With r²SCAN+rVV10, we obtain for Cs3NpBr6 in P2_1/c an energy above the convex hull of 37 meV per atom, an atomization energy per atom of 3.63 eV/atom, a D_calc of 4.28 g/cm³ and a ΔHf (incl. SOC) of -1.985 eV/atom.
Calculations on a film of Ir2P (111) on InN (10-10) with r²SCAN+rVV10 (remark: this method failed a lab check: work of separation) yield a work of separation W_sep of 2.40 J m-2.
With MS-PBEl, we obtain for a neutral Mo vacancy defect (Vac_{Mo}) in MoSi3C4 in Pmm2 (pure-element reservoirs, 32-atom supercell) (remark: doubtful: it includes the strain energy of another functional's geometry) a formation energy of 2.14 eV.
With HSE06, we obtain for BaAgF5 in P-1 a calculated bandgap of 2.98 eV.
Calculations on YbZnPb in P6_3mc with r²SCAN yield a L* (CIELAB colour) of 83, an a* coordinate in CIELAB color space of -7, a yellowness (b*) of -2 and a colour coordinate C* (CIELAB) of 7.
With r²SCAN+rVV10 with HSE06 band edges, we obtain for Fm-3m SrF2(111) on P42/mmc PtS(100) a VBO (SrF2 relative to PtS) of -5.17 eV and a CBO (SrF2 relative to PtS) of 2.33 eV.
Calculations on GaAl2Sb3 in P3m1 (at 2 GPa) with r²SCAN yield a minimum optical phonon frequency ω_min at the Γ point (imaginary modes negative) of 45.05 cm⁻¹, a mean phonon thermal conductivity κph at a temperature of 300 K of 41.60 W m⁻¹ K⁻¹, a κL (⊥ c, 300 K) of 43.32 W m⁻¹ K⁻¹, a c-axis κ_lat at 300 K of 38.16 W m⁻¹ K⁻¹ and a Tr(κL)/3 at 300 K with zero isotopic mass variance of 42.52 W m⁻¹ K⁻¹.
Calculations on K2Dy4Cu4S9 in C2/m with r²SCAN yield a band center ε_3p − E_VBM of occupied S states of -3.25 eV.
Calculations on V6WGe in Amm2 with r²SCAN yield a V 3d electron count per atom (filled states) of 4.0, a barycentre of the filled part of the V 3d band referenced to the Fermi energy of -1.44 eV, a W 5d electron count per atom (filled states) of 5.1, a barycentre of the filled part of the W 5d band referenced to the Fermi energy of -2.29 eV, a Ge 4s electron count per atom (filled states) of 1.4 and a barycentre of the filled part of the Ge 4s band referenced to the Fermi energy of -9.65 eV.
With r²SCAN, we obtain for La2NiGe in Pnma a La 5d electron count per atom (filled states) of 2.2, a barycentre of the filled part of the La 5d band referenced to the Fermi energy of -1.88 eV, a La 4f electron count per atom (filled states) of 0.2, a barycentre of the filled part of the La 4f band referenced to the Fermi energy of -1.39 eV, a Ni 3d electron count per atom (filled states) of 8.8 and a barycentre of the filled part of the Ni 3d band referenced to the Fermi energy of -1.87 eV.
Calculations on Zr substituting for Hf (Zr_{Hf}) in Hf6NO in P-31c (x_Zr = 2.78%) with PBEsol yield a DOS within ~0.4 eV of EF of 0.551 states/eV per atom.
Calculations on Cu2WO6 in P1 with r²SCAN yield an average volume per atom of 12.2 Å3/atom.